DFT results

Fe-V-Ga compound Fe₂VGa (space group #123); DFT (r2SCAN); energy above the ground-state hull: 88 meV per atom; crystal binding energy relative to isolated atoms: 4.30 eV per atom; electronic DOS g(EF): 0.38 per eV per atom; unrenormalized Sommerfeld coefficient γ0: 3.64 mJ/(mol K²); mass density: 8.00 g cm⁻³
zirconium molybdenum boride ZrMo₂B₄ (space group #71); DFT (r2SCAN); energy above the ground-state hull: 76 meV per atom; crystal binding energy relative to isolated atoms: 6.64 eV per atom; electronic DOS g(EF): 0.35 per eV per atom; unrenormalized Sommerfeld coefficient γ0: 5.74 mJ/(mol K²); mass density: 7.55 g cm⁻³
strontium copper germanide SrCu₆Ge₂ (space group #123); DFT (r2SCAN); energy above the ground-state hull: 52 meV per atom; crystal binding energy relative to isolated atoms: 3.83 eV per atom; electronic DOS g(EF): 0.29 per eV per atom; unrenormalized Sommerfeld coefficient γ0: 6.21 mJ/(mol K²); mass density: 7.36 g cm⁻³
lanthanum indium antimonide La₄InSb₂ (space group #122); r2SCAN+rVV10; energy above the ground-state hull: 21 meV per atom; crystal binding energy relative to isolated atoms: 4.67 eV per atom; electronic DOS g(EF): 0.86 per eV per atom; unrenormalized Sommerfeld coefficient γ0: 14.14 mJ/(mol K²); mass density: 6.59 g cm⁻³; ΔEf with SOC: -1.076 eV per atom
U-Pu-Ni-Pt compound UPuNiPt (space group #216); DFT (r2SCAN); energy above the ground-state hull: 137 meV per atom; crystal binding energy relative to isolated atoms: 5.30 eV per atom; electronic DOS g(EF): 0.89 per eV per atom; unrenormalized Sommerfeld coefficient γ0: 8.36 mJ/(mol K²); mass density: 17.24 g cm⁻³; ΔEf with SOC: -0.551 eV per atom
scandium selenide Sc₂Se (space group #62); DFT (r2SCAN); energy above the ground-state hull: 25 meV per atom; crystal binding energy relative to isolated atoms: 4.73 eV per atom; electronic DOS g(EF): 0.72 per eV per atom; unrenormalized Sommerfeld coefficient γ0: 5.10 mJ/(mol K²); mass density: 4.55 g cm⁻³
Hf-Ti compound HfTi₃ (space group #63); DFT (r2SCAN); energy above the ground-state hull: 61 meV per atom; crystal binding energy relative to isolated atoms: 5.06 eV per atom; electronic DOS g(EF): 0.80 per eV per atom; unrenormalized Sommerfeld coefficient γ0: 7.52 mJ/(mol K²); mass density: 7.18 g cm⁻³; ΔEf with SOC: 0.044 eV per atom
La₃SiSb (space group #65); r2SCAN+rVV10; energy above the ground-state hull: 35 meV per atom; crystal binding energy relative to isolated atoms: 5.04 eV per atom; electronic DOS g(EF): 0.45 per eV per atom; unrenormalized Sommerfeld coefficient γ0: 5.30 mJ/(mol K²); mass density: 6.12 g cm⁻³; ΔEf with SOC: -0.978 eV per atom
CaLa₂Cu₂Zn₂Si₄ (space group #71); DFT (r2SCAN); energy above the ground-state hull: 47 meV per atom; crystal binding energy relative to isolated atoms: 4.15 eV per atom; electronic DOS g(EF): 0.36 per eV per atom; unrenormalized Sommerfeld coefficient γ0: 9.2 mJ/(mol K²); mass density: 5.28 g cm⁻³
Sc-Ni-Sn compound ScNiSn₂ (space group #63); DFT (r2SCAN); energy above the ground-state hull: 82 meV per atom; crystal binding energy relative to isolated atoms: 4.20 eV per atom; electronic DOS g(EF): 0.44 per eV per atom; unrenormalized Sommerfeld coefficient γ0: 4.12 mJ/(mol K²); mass density: 7.26 g cm⁻³; ΔEf with SOC: -0.402 eV per atom
Au6GaAl2 (space group C2/c); DFT (r2SCAN); energy above the ground-state hull: 37 meV per atom; crystal binding energy relative to isolated atoms: 3.63 eV per atom; electronic DOS g(EF): 0.29 per eV per atom; unrenormalized Sommerfeld coefficient γ0: 6.21 mJ/(mol K²); mass density: 13.77 g cm⁻³; ΔEf with SOC: -0.246 eV per atom
CuNiIrS4 (space group Imma); DFT (r2SCAN); energy above the ground-state hull: 0.0 meV per atom; crystal binding energy relative to isolated atoms: 4.41 eV per atom; electronic DOS g(EF): 0.29 per eV per atom; unrenormalized Sommerfeld coefficient γ0: 4.76 mJ/(mol K²); mass density: 6.43 g cm⁻³; ΔEf with SOC: -0.480 eV per atom
La₄BCl₄ (space group #12); r2SCAN+rVV10; energy above the ground-state hull: 8 meV per atom; crystal binding energy relative to isolated atoms: 5.00 eV per atom; electronic DOS g(EF): 0.43 per eV per atom; unrenormalized Sommerfeld coefficient γ0: 9.00 mJ/(mol K²); mass density: 4.87 g cm⁻³
Y3RhPt2Al2Sn (space group Amm2); DFT (r2SCAN); energy above the ground-state hull: 51 meV per atom; crystal binding energy relative to isolated atoms: 5.52 eV per atom; electronic DOS g(EF): 0.76 per eV per atom; unrenormalized Sommerfeld coefficient γ0: 16.20 mJ/(mol K²); mass density: 8.52 g cm⁻³; ΔEf with SOC: -1.113 eV per atom
Co-Ir compound Co₃Ir (space group #62); DFT (r2SCAN); energy above the ground-state hull: 15 meV per atom; crystal binding energy relative to isolated atoms: 5.31 eV per atom; electronic DOS g(EF): 0.74 per eV per atom; unrenormalized Sommerfeld coefficient γ0: 7.00 mJ/(mol K²); mass density: 12.94 g cm⁻³; ΔEf with SOC: 0.011 eV per atom
titanium gallium germanide Ti₂GaGe₃ (space group #38); DFT (r2SCAN); energy above the ground-state hull: 4 meV per atom; crystal binding energy relative to isolated atoms: 4.43 eV per atom; electronic DOS g(EF): 0.31 per eV per atom; unrenormalized Sommerfeld coefficient γ0: 4.32 mJ/(mol K²); mass density: 6.69 g cm⁻³